Within r2SCAN+U+rVV10, rubidium molybdenum chloride (Rb₃MoCl₆) (P3̄1c) is found to have a formation energy of -1.9 eV/atom.